When the indium gallium aluminum phosphide In2Ga3Al2P7 [#160] is calculated with DFT-r2SCAN, the conventional cell volume (hexagonal axes) is 916.4 Å³ and the number of formula units Z is 3.
We ran DFT-PBEsol on C4 Ge1 Si3 [#8] and found that its unit cell volume (32 atoms) is 342.7 Å³ and its volume per atom is 10.71 Å³.
When β-Ga2O3 [C2/m] is calculated with MS2, the unit cell volume (20 atoms) is 211.6 Å³.
When Al8 S1 Se3 Te4 [#156] is calculated with PBE+D3(BJ), the cell volume is 430.4 Å³ and the number of atoms in the cell is 16.
We ran DFT-PBEsol on Cd1 Mg2 S3 Se1 Zn1 [#8] and found that its unit cell volume is 368.5 Å³ and its number of atoms in the cell is 16.
When the calcium lanthanum bismuth oxide Ca2LaBiO6 [#148] is calculated with DFT-PBEsol, the cell volume V (hexagonal axes) is 458.5 Å³, the number of formula units Z is 3 and the volume per atom is 15.28 Å³.
When CrNi3 [I4/mmm] is calculated with DFT-r2SCAN, the unit-cell volume is 87.28 Å³, the number of formula units Z is 2 and the volume per atom is 10.91 Å³.
When intermetallic PdIn [#221] is calculated with SevenNet-0 (machine-learned potential), the volume of the conventional unit cell is 36.22 Å³ and the number of atoms in the cell is 2.
We ran r²SCAN+rVV10 on KAg2ScCl6 [P21] and found that its volume of the unit cell (Z = 2) is 472.8 Å³.
We ran DFT-HSE06 on intermetallic In8SnPb [#12] and found that its volume of the conventional unit cell (20 atoms) is 545.8 Å³ and its volume per atom is 27.29 Å³.
When hexagonal close-packed zirconium is calculated with MS2, the unit cell volume (2 atoms) is 46.36 Å³.
We ran DFT-r2SCAN on Sc4Bi4Te3Se [I4mm] and found that its conventional cell volume is 646.9 Å³, its number of formula units Z is 2 and its volume per atom is 26.96 Å³.
We ran r²SCAN+U on the mercury chromium plutonium oxide HgCrPuO6 [#15] and found that its cell volume V is 500.4 Å³ and its number of formula units Z is 4.
We ran MACE-MPA-0 (machine-learned potential) on intermetallic ZrPdAuZn [#216] and found that its unit cell volume (16 atoms) is 280.1 Å³ and its volume per atom is 17.50 Å³.
We ran r²SCAN+rVV10 on the lanthanum aluminum chloride LaAlCl [#164] and found that its cell volume V is 168.5 Å³, its number of formula units Z is 2 and its volume per atom is 28.08 Å³.
We ran r²SCAN0 on olivine cobalt orthosilicate and found that its cell volume (Z = 4) is 291.2 Å³.